DFT results

DFT (r2SCAN) run on Au2InGa2 (space group P63/mmc) finished: elastic constant (C11) = 109 GPa, elastic constant (C12) = 82.6 GPa, elastic constant (C13) = 69.4 GPa, elastic constant (C33) = 163 GPa, elastic constant (C44) = 31.3 GPa